DFT results

formula	symmetry	method	remark	result
SrB2C2	I4/mcm	PET-OMAD-S (machine-learned potential)	-	bulk modulus 133 GPa
CrSiF6	P-1	r2SCAN+U	the magnetic order is undecided	net magnetic moment 0.5 μB/atom
Ge4SSe7	P3m1	DFT-LDA	doubtful: it includes the strain energy of another functional's geometry	formation energy -0.1 eV/atom
Sc2S3	C2/m	r2SCAN meta-GGA	-	rms displacement at 298 K (Sc, a) 0.084 Å; rms displacement at 298 K (Sc, b) 0.082 Å; rms displacement at 298 K (Sc, c) 0.091 Å; rms displacement at 298 K (S, a) 0.083 Å; rms displacement at 298 K (S, b) 0.083 Å; rms displacement at 298 K (S, c) 0.085 Å